Computed values

With r2SCAN+rVV10, we obtain for KAgZrF6 (space group P312) a cell volume V (Z = 1) of 159.3 Å³.
Calculations on Pt3GeSe5 (space group R-3m, No. 166) with r2SCAN+rVV10 yield a cell volume V (hexagonal axes, Z = 6) of 1108 Å³ and a volume per atom of 20.51 Å³.
With PET-OMat-S (machine-learned potential), we obtain for Tl3Au (space group Pm-3n, No. 223) a cell volume V (Z = 2) of 226.1 Å³ and a volume per atom of 28.26 Å³.
Calculations on Hf2CSb (space group P6_3/mmc, No. 194) with SevenNet-l3i5 (machine-learned potential) (remark: doubtful: it relaxed to a cell whose proportions differ from the given one's by over 8%) yield a cell volume V of 140.9 Å³ and a number of atoms in the cell of 8.
With r2SCAN+D4, we obtain for BiIrZr (space group F-43m, No. 216) a cell volume V of 265.6 Å³, a number of atoms in the cell of 12 and a volume per atom of 22.13 Å³.
Calculations on HgV2O6 (space group C2/m) with r2SCAN meta-GGA yield a cell volume V (Z = 2) of 239.4 Å³.
Calculations on TiCo4Sn (space group F-43m) with r2SCAN meta-GGA yield a cell volume V of 315.1 Å³ and a number of formula units Z of 4.
With EAM (force field), we obtain for Ni4PtFe (space group P3m1, No. 156) a cell volume V of 69.55 Å³ and a number of atoms in the cell of 6.
Calculations on MgCd4Te2S3 (space group Cm) with BEEF-vdW yield a cell volume V of 597.0 Å³, a number of formula units Z of 2 and a volume per atom of 29.85 Å³.
Calculations on Pb2Si3C3 (space group Pm, No. 6) with PET-OMat-S (machine-learned potential) yield a cell volume V (Z = 1) of 133.6 Å³.
Calculations on TiLaKO4 (space group I4mm, No. 107) with SevenNet-l3i5 (machine-learned potential) yield a cell volume V (14 atoms) of 194.0 Å³.
Calculations on HfC (space group P6_3mc, No. 186) with PET-OMat-S (machine-learned potential) yield a cell volume V (Z = 6) of 190.3 Å³.
Calculations on ZnMgAu2 (space group P4/mmm, No. 123) with HSE06 hybrid DFT yield a cell volume V of 66.90 Å³ and a number of formula units Z of 1.
With MACE-MPA-0 (machine-learned potential), we obtain for MgO2 (space group P4_2/mnm, No. 136) a cell volume V (Z = 2) of 78.93 Å³ and a volume per atom of 13.15 Å³.
With DFT (PBEsol), we obtain for BaScAu (space group P4/nmm) a cell volume V of 173.0 Å³ and a number of formula units Z of 2.
With r2SCAN meta-GGA, we obtain for Al7Ag5Ca (space group Imm2, No. 44) a cell volume V of 460.2 Å³ and a number of formula units Z of 2.